First-principles data

AlTi [#51] by DFT-r2SCAN → unit cell volume 64.80 Å³, number of formula units Z 2, volume per atom 16.20 Å³
VRuHfSi2 [#119] by DFT-PBEsol → conventional cell volume 149.8 Å³, number of atoms in the cell 10
FeZr6Te2 [#189] by PET-OMat-S (machine-learned potential) → unit cell volume 191.6 Å³, number of formula units Z 1
PbSi2C3 [#156] by DFT-PBE → volume of the conventional unit cell (6 atoms) 78.98 Å³, volume per atom 13.16 Å³
Zr2GeSiO8 [#82] by SevenNet-l3i5+D3(BJ) (machine-learned potential) → cell volume (24 atoms) 247.9 Å³, volume per atom 10.33 Å³
GaAl3As2BiSb [Cm] by DFT-PBEsol → unit cell volume (Z = 2) 422.4 Å³
Zr5HfC3N3 [#156] by DFT-r2SCAN → unit cell volume 150.0 Å³, number of formula units Z 1, volume per atom 12.50 Å³
MoTiNb [#107] by DFT-PBEsol → unit cell volume 97.37 Å³, number of formula units Z 2
MoCu2 [Fd-3m] by DFT (LDA) → volume of the conventional unit cell (24 atoms) 291.0 Å³
Sb2SeTe2 [#160] by MACE-MPA-0+D3(BJ) (machine-learned potential) → volume of the conventional unit cell (hexagonal axes, Z = 3) 442.5 Å³, volume per atom 29.50 Å³
RuMnP2 [#11] by rev-vdW-DF2 → cell volume V 98.93 Å³, number of formula units Z 2
Hg2SSe [#186] by DFT-PBE → unit cell volume 231.3 Å³, number of formula units Z 2, volume per atom 28.92 Å³
Mn2FrAs2 [#139] by DFT-r2SCAN → unit cell volume 275.0 Å³, number of atoms in the cell 10
Pt6Pd5Sc [#71] by DFT-r2SCAN → cell volume (Z = 2) 367.4 Å³, volume per atom 15.31 Å³
cubic perovskite IrSrO3 by PET-OMat-S (machine-learned potential) → unit-cell volume 64.34 Å³, number of formula units Z 1
ZnHf2C [#194] by DFT-PBE → conventional cell volume 132.3 Å³, number of formula units Z 2